Simulation summary

Within r2SCAN, Nb2SnB [P6_3/mmc, No. 194] is found to have a bulk modulus of 160 GPa.

Within LDA, Ti6HfAl [P-6m2, No. 187] is found to have a formation energy of -0.1 eV per atom.

Within r²SCAN with HSE06 band edges, gallium-site magnesium in α-gallium oxide (growth conditions giving the lowest defect formation energy) is found to have a formation energy with Fermi level at valence band top (charge +1) of 1.75 eV, a formation energy with Fermi level at valence band top (charge 0) of 2.21 eV and a formation energy with Fermi level at valence band top (charge -1) of 3.23 eV.

Within PBEsol, In2GaAlSb2As2 [Cm] (2 + 2 superlattice) is found to have a volume of 28 Å³ per atom.

CsPtIO6 [P312, No. 149] was studied in r2SCAN, where its distance to the next valence band equals 0.12 eV.

Within r2SCAN, IrPd2Sn4 [R-3m] is found to have a states at Fermi level with spin-orbit coupling of 0.34 per eV per atom.

Within r²SCAN+U+rVV10, VO(SeO3)·H2O [P-1, No. 2] is found to have an elastic constant (C45) of 14.3 GPa, an elastic constant (C46) of -0.6 GPa and an elastic constant (C56) of -3.9 GPa.

Within r2SCAN, BiAlTeO6 [P312, No. 149] is found to have a highest polar longitudinal frequency of 756 cm-1.

In experiments on SnO2 (P42/mnm), the bulk modulus is 218 GPa (rutile, K' fixed at 7). Within LDA, rutile tin dioxide [P4_2/mnm, No. 136] is found to have a bulk modulus of 208 GPa.

Within PBEsol+DMFT, TiAuB [P-3m1] is found to have a largest lasting moment of a d shell in the paramagnet of 0.086 μB, a largest instantaneous moment of a d shell of 1.580 μB and a mass enhancement of the quasiparticles of 1.110.

Within r2SCAN, TaNi15Cu4 [P4/mmm, No. 123] (remark: the magnetic order is undecided) is found to have a largest atomic moment of 0.64 μB, a magnetisation of 0.34 T, a size of the spin polarisation at Fermi level of 56 % and a lead of parallel spins over the best other order of 0.0 meV per magnetic atom.

NbRu5 [Cmmm, No. 65] was studied in r²SCAN+rVV10, where its density of states within about 0.2 eV of the Fermi level equals 0.972 states/eV per atom.

Within r2SCAN, Zn4BeS5 [I-4m2] (remark: signs depend on the cell's orientation) is found to have a piezoelectric strain coefficient (d15) of -1.1 pC/N and a piezoelectric strain coefficient (d31) of -0.8 pC/N.

Within rev-vdW-DF2, Nb2S [P4/mmm, No. 123] is found to have a magnetic moment of 0.0 μB per atom.

C4H5N3I2 [P-1, No. 2] was studied in r²SCAN+rVV10, where its nearest neighbours (C–H) equals 1.09 Å, its nearest neighbours (N–N) equals 1.31 Å, its nearest neighbours (C–N) equals 1.35 Å and its nearest neighbours (C–I) equals 2.06 Å.

Within r2SCAN, SrZn2As2 [P-3m1, No. 164] is found to have a gap slope with pressure of 42.4 meV/GPa, a computed gap slope with log volume of -2.61 eV, a computed least direct gap slope with log volume of -2.51 eV and a hydrostatic bulk modulus of 61.6 GPa.

Within r2SCAN, YPdF5 [P-1, No. 2] is found to have a highest phonon frequency of 612 cm-1, a highest longitudinal phonon frequency at gamma of 612 cm-1, a mean phonon frequency of 253 cm-1, a Debye temperature of the mean phonon frequency of 485 K, a widest phonon gap of 72 cm-1 and a zero point energy of 47.0 meV/atom.

Within r2SCAN, LaCeCu2Ge2 [P-3m1, No. 164] is found to have a mean Bader basin volume (La) of 22.5 Å³, a mean Bader basin volume (Ce) of 21.4 Å³, a mean Bader basin volume (Cu) of 17.5 Å³ and a mean Bader basin volume (Ge) of 25.3 Å³.

BaLa2(Te3O8)(TeO3)2 [C2/c] (at 300 K) was studied in r2SCAN, where its cubic forces at classical thermal displacements percent of harmonic equals 16, its four phonon percent of heat carrying phonons scattering equals 19 and its tunnelling percent of conductivity equals 44.

Within BEEF-vdW, the (100) surface of Mg5Sb [Cmmm] (11.1 Å film) is found to have a work function of 3.9 eV.

Dysprosium-site zirconium in DyAl3Cl12 [P3_112, No. 151] was studied in r²SCAN+rVV10 with HSE06 band edges, where its emission width at 300 K (electron capture at charge +1) equals 0.45 eV.

Within r²SCAN+rVV10 with HSE06 band edges, chlorine-site sulfur in antifluorite potassium hexachloroplatinate (host decomposition products as atomic reservoirs) is found to have a formation energy with Fermi level at valence band top (charge +3) of 1.73 eV, a formation energy with Fermi level at valence band top (charge +1) of 1.07 eV, a formation energy with Fermi level at valence band top (charge 0) of 2.24 eV and a formation energy with Fermi level at valence band top (charge -1) of 4.97 eV.

Ba2Ir2In3Sn [Cm, No. 8] was studied in r2SCAN, where its colour CIELAB (L*) equals 74, its colour CIELAB (a*) equals 3, its colour CIELAB (b*) equals 3 and its colour CIELAB (C*) equals 5.

P4/nmm LaOF(100) on P21/c LaTaO4(100) was studied in r²SCAN+rVV10, where its work of separation equals 2.06 J/m², its shortest distance across equals 2.35 Å and its interface dipole equals -1.15 eV.